Simulation summary

BaTeO3 (space group P21) | r2SCAN | electron band mass: 3.90 m₀
H2ILi (space group P21/m) | r2SCAN+D3(BJ) | electron band mass: 0.56 m₀
KCdP3O9 (space group P-6c2) | r2SCAN | electron band mass: 0.54 m₀
Ba4InTe5 (space group I4) | r2SCAN+rVV10 | electron band mass: 1.40 m₀
AlGaIn2S2Se2 (space group Pm) | rev-vdW-DF2 | electron band mass: 0.13 m₀
Ca6Co(CN2)2N3 (space group P21212) | r2SCAN | electron band mass: 0.78 m₀
Bi2K3Rb3 (space group P3m1) | r2SCAN+rVV10 | electron band mass: 0.11 m₀
CrLi3O8V4 (space group C2/m) | r2SCAN+U | electron band mass: 0.63 m₀
C16H16 (space group P-4n2) | r2SCAN+rVV10 | electron band mass: 1.30 m₀
BaCaCuO3 (space group C2/m) | r2SCAN | electron band mass: 1.90 m₀
Cl6In2NaTl3 (space group C2/m) | r2SCAN+rVV10 | electron band mass: 0.44 m₀
Cu2In2SO3 (space group Cm) | r2SCAN (remark: doubtful: the cells may differ in a second way, such as a distortion that only some of them made, so their differences needn't come from the stated change) | electron band mass: 0.44 m₀
O2SSb2 (space group P21/m) | r2SCAN+D3(BJ) | electron band mass: 0.84 m₀
C13H10NO2P (space group C2) | r2SCAN+rVV10 | electron band mass: 8.80 m₀
Cl6CuRb5 (space group C2/m) | r2SCAN+rVV10 | electron band mass: 0.48 m₀
CGe (space group P3m1), at p = 2 GPa | HISS | electron band mass: 0.46 m₀
C16H14CoN2O5 (space group P-1) | r2SCAN+rVV10 | electron band mass: 8.30 m₀
CoSiV (space group F-43m) | HSE06 | electron band mass: 0.39 m₀
Al4As5Ga (space group I-4m2), uniaxially strained by +2% along [110], zero transverse strain | r2SCAN+rVV10 (remark: doubtful) | electron band mass: 0.33 m₀
InNa3O4Rb2 (space group Pnnm) | r2SCAN | electron band mass: 0.38 m₀
Al4CO4 (space group Cmc21), [010]–[100] shear strain: +2.25% | HSE06 | electron band mass: 0.39 m₀
AsBr2F (space group Cm) | rev-vdW-DF2 (remark: doubtful) | electron band mass: 0.70 m₀
O6PaSbTl2 (space group Fm-3m) | r2SCAN | electron band mass: 7.80 m₀
C3H5BrN2O (space group P21/c) | r2SCAN+rVV10 | electron band mass: 2.00 m₀
C16H21BrO (space group P21) | r2SCAN+rVV10 | electron band mass: 17.00 m₀
HITeTh (space group R3m) | r2SCAN+rVV10 | electron band mass: 1.20 m₀
mullite-type Al2Bi2Fe2O9 | r2SCAN+U | electron band mass: 36.00 m₀
Hf2SSe3 (space group P-3m1) | r2SCAN+rVV10 | electron band mass: 0.47 m₀
Na4AlInI6 (space group C2/m) | AM05 (remark: doubtful) | electron band mass: 0.34 m₀
Na4CdAs2 (space group R-3m) | optB88-vdW (remark: doubtful: the differences between the cells may be largely numerical noise or rounding) | electron band mass: 0.14 m₀
Ce2PoO6 (space group P-3m1) | r2SCAN | electron band mass: 15.00 m₀
MgCdZn2S4 (space group I-42m), +0.75% biaxial strain in the (001) plane | HSE06 | electron band mass: 0.21 m₀